Simulation summary

| formula | space group | method | G_Hill [GPa] | Young's modulus (Voigt–Reuss–Hill average) [GPa] | C11 [GPa] | C12 [GPa] | C44 [GPa] | ν (Hill average) |
|---|---|---|---|---|---|---|---|---|
| LiAlSi | F-43m | PET-OMAD-S (machine-learned potential) | 50.93 | 121.8 | 126.2 | 37.14 | 55.69 | 0.196 |